Computed values

At the r2SCAN level, zinc manganese fluoride (ZnMn2F6) (Pbcn) shows a maximum magnetic moment on an individual atom of 4.21 μB, a μ0M of 0.00 T and a lowest energy among non-FM spin configurations, referenced to FM of -17 meV per magnetic atom.
At the r2SCAN level, potassium manganese oxide (KMn3O6) (C2/m) (remark: the magnetic order is undecided) shows a maximum magnetic moment on an individual atom of 3.15 μB, a μ0M of 0.00 T and a lowest energy among non-FM spin configurations, referenced to FM of -17 meV per magnetic atom.